Simulation summary

With r²SCAN+U, we obtain for MnGeO4 (Pmc21) (remark: the magnetic order is undecided) a magnetic moment of 3.0 μB per formula unit. Calculations on BaV₆O₁₁ (P6₃/mmc) with r²SCAN yield a magnetic moment of 10.00 μB per formula unit. Calculations on GdPt₂AgZn₂ (Imm2) with PBE (remark: another spin order may be lower) yield a magnetic moment of 7.11 μB per formula unit. Calculations on CsZnVF₆ (Imma) with r²SCAN yield a magnetic moment of 0.00 μB per formula unit. With r²SCAN, we obtain for Hf₂Zr₂Mo₃Mn₅ (P6̄m2) a magnetic moment of 0.00 μB per formula unit. Calculations on FeCo₅ (P3̄m1) with PBEsol yield a magnetic moment of 10.62 μB per formula unit. Calculations on LaMgNi4 (F-43m) with r²SCAN (remark: the magnetic order is undecided) yield a magnetic moment of 0.7 μB per formula unit. Calculations on BiScSnO5 (P212121) with r²SCAN+rVV10 yield a magnetic moment of 0.00 μB per formula unit. Calculations on CuCo₃ (P4/mmm) with SCAN (remark: another spin order may be lower) yield a magnetic moment of 5.25 μB per formula unit. With r²SCAN, we obtain for LiPd (P6̄m2) a magnetic moment of 0.00 μB per formula unit. With r²SCAN+U, we obtain for Lu₅YCr₂O₁₂ (P1) (remark: the magnetic order is undecided) a magnetic moment of 6.0 μB per formula unit. With r²SCAN, we obtain for Mo₂NbVSe₈ (Pmm2) (remark: another spin order may be lower) a magnetic moment of 1.35 μB per formula unit. Calculations on V₂IrTe₆ (C2/m) with r²SCAN (remark: other calculations of this phase find no net moment) yield a magnetic moment of 3.53 μB per formula unit. With r²SCAN, we obtain for CoICl (Pna21) a magnetic moment of 0.00 μB per formula unit. With PBEsol+SOC, we obtain for Mn₂RuSi (Pmmm) (remark: doubtful; another spin order may be lower) a magnetic moment of 2.01 μB per formula unit. With r²SCAN, we obtain for K₂NaSbS₃ (Cc) a magnetic moment of 0.00 μB per formula unit. With r²SCAN, we obtain for Cu5Sn2 (R-3m) a magnetic moment of 0.00 μB per formula unit. With PBEsol, we obtain for VCu₇ (Fm3̄m) (remark: another spin order may be lower) a magnetic moment of 2.82 μB per formula unit. With r²SCAN+rVV10, we obtain for K2AgPBr6 (R-3) a magnetic moment of 0.00 μB per formula unit. With r²SCAN+rVV10, we obtain for Sr₂LaInS₄ (P4/mmm) a magnetic moment of 0.00 μB per formula unit. Calculations on CaDyTiNbO₄N₂ (Pc) with r²SCAN (remark: 4f moments left out) yield a magnetic moment of 0.00 μB per formula unit. Calculations on ScCo2Ga (Fm-3m) with r²SCAN yield a magnetic moment of 0.00 μB per formula unit. With r²SCAN, we obtain for Fe2RuIr9 (P4/mmm) a magnetic moment of 0.00 μB per formula unit. Calculations on Ag3BiTe4 (P-1) with r²SCAN+rVV10 yield a magnetic moment of 0.00 μB per formula unit. Calculations on K₂Cu₈S₇ (Imm2) with r²SCAN yield a magnetic moment of 0.00 μB per formula unit. With PBE, we obtain for ScCo₂RuB₂ (Cmmm) a magnetic moment of 0.00 μB per formula unit. Calculations on CoVO₄ (Cc) with r²SCAN+U yield a magnetic moment of 0.00 μB per formula unit. With r²SCAN, we obtain for Ti₅As₃ (P6₃/mcm) (remark: the magnetic order is undecided) a magnetic moment of 1.4 μB per formula unit. Calculations on Ru2ZrSb (I4/mmm) with r²SCAN (remark: the magnetic order is undecided) yield a magnetic moment of 1.0 μB per formula unit. Calculations on TaCrMn4 (F-43m) with r²SCAN yield a magnetic moment of 0.00 μB per formula unit. With r²SCAN+rVV10, we obtain for LiTl3Cl4 (I-43m) a magnetic moment of 0.00 μB per formula unit. With r²SCAN+rVV10, we obtain for LiBH₃ (P2₁/c) a magnetic moment of 0.00 μB per formula unit.